crystal	space group	system	theory	remark	result
LiInGeO$_4$	Pnma, no. 62	conduction-band electrons	r2SCAN+SOC	-	Seebeck coefficient at 900 K and a carrier concentration of 1e+18 cm⁻³ -500 uV/K; Seebeck coefficient at 900 K and a carrier concentration of 1e+19 cm⁻³ -304 uV/K; Seebeck coefficient at 900 K and a carrier concentration of 1e+20 cm⁻³ -130 uV/K
Rb$_3$VO(CO$_3$)(O$_2$)$_2$	Cm, no. 8	holes	r2SCAN+SOC	The holes are so heavy that they may hop rather than move in bands, which the calculation assumes	Seebeck coefficient at 900 K and a carrier concentration of 1e+18 cm⁻³ 800 uV/K; Seebeck coefficient at 900 K and a carrier concentration of 1e+19 cm⁻³ 601 uV/K; Seebeck coefficient at 900 K and a carrier concentration of 1e+20 cm⁻³ 402 uV/K; Seebeck coefficient at 900 K and a carrier concentration of 1e+21 cm⁻³ 198 uV/K